Calculated properties

[r²SCAN+rVV10] NaAg2CeCl8 (P2/m): mean Bader basin volume V_Bader of Na = 8.7 Å^3, mean Bader basin volume V_Bader of Ag = 18.1 Å^3, mean Bader basin volume V_Bader of Ce = 17.8 Å^3, mean Bader basin volume V_Bader of Cl = 30.6 Å^3
[r²SCAN+D3(BJ)-ATM] Ti₆In₂N (10-10) (P-3m1), d_slab = 15.3 Å: workfunction = 4.24 eV